First-principles data

DFT (r2SCAN) run on orthorhombic LaNNi₂Sn in Cmcm finished: unscreened Drude plasma energy = 2.57 eV, minimum unscreened ħω_p over polarizations = 1.85 eV, ħω of the lowest plasmon = 14.07 eV, localised surface plasmon Q factor (−ε1/ε2) for 633 nm light = 0.07, opaque-surface solar absorptance α_sol = 48 %, T_lum (film thickness 10 nm) = 34 %
r2SCAN+rVV10 run on C12H8CdN2O5 in P-1 finished: shear modulus = 12.7 GPa, Young's modulus E = 33.6 GPa, transverse contraction ratio = 0.33, theoretical density = 2.27 g/cc, modulus of hydrostatic compression = 27.0 GPa, universal anisotropic index = 9.1
PET-OMAD-S (machine-learned potential) run on tetragonal Ir₃Ru₂Zn in P4/mmm (remark: without LO-TO splitting) finished: highest Γ-point phonon frequency = 249 cm-1
DFT (r2SCAN) run on tetragonal La₅Pt₂Sb in I4/mcm finished: free-carrier plasma frequency = 2.17 eV, root mean square (RMS) electron velocity on the Fermi surface = 2.59 ×10⁵ m/s, ρ0 × λ = 29.9 ×10⁻¹⁶ Ω m², lowest free-carrier plasma energy = 1.65 eV, max. plasma freq. = 2.39 eV, resistivity scaling figure of merit ρλ for the best axis = 25.7 ×10⁻¹⁶ Ω m²
r2SCAN+rVV10 with HSE06 band edges run on tetragonal strontium tungstate (001)/cubic copper tantalum sulfide (100) stack finished: valence band offset of SrWO₄ with respect to Cu₃TaS₄ = -2.91 eV, conduction band offset of SrWO₄ with respect to Cu₃TaS₄ = 0.194 eV
HISS run on orthorhombic GaMgRu in Pmmm, +2.4% biaxial strain in the (100) plane, other dimensions held finished: lowest zone-centre optic mode frequency (negative when imaginary) = 142.6 cm-1
r2SCAN+rVV10 run on tetragonal praseodymium oxybromide (001) with a tetragonal AgIn₅Se₈ (001) overlayer finished: work of separation = 0.36 J m⁻², shortest interatomic distance across the interface = 3.01 Å, interfacial dipole = -0.13 eV
DFT (r2SCAN) run on hexagonal CuNiSi in P6₃/mmc finished: unscreened Drude plasma energy = 6.75 eV, minimum unscreened ħω_p over polarizations = 5.95 eV, ħω of the lowest plasmon = 19.02 eV, opaque-surface solar absorptance α_sol = 39 %, T_lum (film thickness 10 nm) = 26 %, width of the hyperbolic region = 0.00 eV